Task: estimate the PBEsol+DMFT at 600 K with a fixed double counting result for HfTi in Pm-3m (double counting: fixed, bands: pbesol, kelvin: 600).
Answer: magnetic-ion share of the DMFT DOS at the gap edge where that share is smaller (0 if gapless or if a wide band sets the gap) 0.00 % and electronic heat capacity coefficient by DMFT 12.2 mJ/(mol K²)

Q: What does DFT (r2SCAN) give for MnCo3Zn in Cmcm?
A: The ΔE_hull is 68 meV atom⁻¹, the cohesive energy is 3.82 eV/atom, the DOS at EF is 0.64 per eV per atom, the band-structure Sommerfeld coefficient γ_band is 7.60 mJ/(mol K²) and the mass density is 8.45 g/cm^3.

Q: What does r2SCAN+rVV10 give for Nb2CTeS in P3m1?
A: The ΔE_hull is 5 meV atom⁻¹, the cohesive energy is 6.21 eV/atom, the DOS at EF is 0.22 per eV per atom, the band-structure Sommerfeld coefficient γ_band is 2.55 mJ/(mol K²), the mass density is 6.70 g/cm^3 and the heat of formation with spin-orbit effects included is -0.845 eV/atom.

Q: What does DFT (r2SCAN) give for Sc2GaGe in P21/m?
A: The ΔE_hull is 3 meV atom⁻¹, the cohesive energy is 4.52 eV/atom, the DOS at EF is 0.62 per eV per atom, the band-structure Sommerfeld coefficient γ_band is 5.88 mJ/(mol K²) and the mass density is 4.96 g/cm^3.